V2Ti2Si3Ge (Fmm2) / PET-OMat-S (machine-learned potential) / unit cell volume: 461.4 Å³ / number of formula units Z: 4 / volume per atom: 14.42 Å³
V2WNb2C5 (R-3m) / rev-vdW-DF2 / unit-cell volume (hexagonal axes, Z = 3): 306.2 Å³
In2AgLiSe3S (P1) / HSE06 / unit cell volume: 211.1 Å³ / number of formula units Z: 1 / volume per atom: 26.39 Å³
Li2NbBiO6 (R-3) / PBEsol / cell volume (hexagonal axes): 336.7 Å³ / number of formula units Z: 3 / volume per atom: 11.22 Å³
PbZrO3 (P21/m) / PET-OMAD-S (machine-learned potential) / unit cell volume (Z = 2): 136.8 Å³
intermetallic Ti4Cu3Ga2 (C2/m) / r²SCAN / volume of the conventional unit cell (Z = 2): 261.7 Å³ / volume per atom: 14.54 Å³
Na4H8InBO8Cl2 (P-4m2) / r²SCAN / cell volume: 276.5 Å³ / number of formula units Z: 1 / volume per atom: 11.52 Å³
barium lead rhodium germanide (BaPbRhGe2) (Fmm2) / BEEF-vdW / unit-cell volume: 498.0 Å³ / number of formula units Z: 4